Calculated properties

| Compound | Space group | Case | Theory | Remark | Result |
|---|---|---|---|---|---|
| zinc-blende GaAs | F-43m | Zn on Ga's site next to a vacancy of Ga | HSE06 | the host may rearrange around Zn_Ga–v_Ga(-1); Zn_Ga–v_Ga can rearrange into a lower defect | net spin moment (charge -1) 1 μB |
| Ga3VNb4 | I4/mcm | - | r2SCAN | - | electrons per atom (filled shells, Nb 4d) 4.2; band centre from the Fermi level (filled shells, Nb 4d) -1.86 eV; electrons per atom (filled shells, V 3d) 3.8; band centre from the Fermi level (filled shells, V 3d) -1.46 eV; electrons per atom (filled shells, Ga 4s) 1.0; band centre from the Fermi level (filled shells, Ga 4s) -6.94 eV |
| Fe2Zr2Ge2C | C2/m | - | r2SCAN | - | log moment slope with log volume 0.94; hydrostatic bulk modulus 154 GPa |
| Cu4Pt4Mn | I4/mmm | - | r2SCAN | - | permittivity at 633 nm (ε1) -8.3; permittivity at 633 nm (ε2) 22 |
| La4O4ICl3 | P4mm | - | r²SCAN + spin-orbit coupling | - | valence spin splitting 0.00 meV; conduction spin splitting 0.00 meV |
| KBe2F5 | C2 | - | r²SCAN + spin-orbit coupling | - | valence spin splitting 20 meV; conduction spin splitting 0.00 meV |
| PtNi2S6 | C2/m | - | r²SCAN+rVV10 | - | rms displacement at 298 K (Ni, a) 0.095 Å; rms displacement at 298 K (Ni, b) 0.070 Å; rms displacement at 298 K (Ni, c) 0.080 Å; rms displacement at 298 K (Pt, a) 0.090 Å; rms displacement at 298 K (Pt, b) 0.062 Å; rms displacement at 298 K (Pt, c) 0.079 Å |
| Ni2LiP3O10 | P21/m | - | r²SCAN+U | - | bulk modulus 120 GPa |